Simulation summary

Formula & Space group & Theory & Remark & Total spin moment per formula unit [μB] \\
\hline
SrLaMn3Pd9Sb3P4 & P-6 & r²SCAN & - & 0.00 \\
CdF$_4$V & I4$_1$md, no. 109 & r²SCAN & the magnetic order is undecided & 3.0 \\
GeSiZr & Cmcm, no. 63 & PBEsol & - & 0.00 \\
half-Heusler ScPdBi & F-43m & SCAN & - & 0.00 \\